Formula; Symmetry; Case; Method; Result; measured
wurtzite beryllium sulfide; #186; +1.5% biaxial strain in the (11-20) plane, other dimensions held; HSE06 hybrid DFT; calculated band gap 4.68 eV; unstrained BeS (F-43m): band gap = 5.5 eV
NaAuNb4Br4F24; #2; -; HSE06 hybrid DFT; calculated least direct gap 1.88 eV; -
K5AlO4; Pbca; -; r2SCAN meta-GGA; net moment 0.00 μB/atom; -
MnGa2PuO8; #65; -; r2SCAN meta-GGA; "energy above hull 96 meV/atom; cohesive energy 5.08 eV/atom; density 7.29 g/cm³; formation energy with spin-orbit coupling -2.215 eV/atom"; -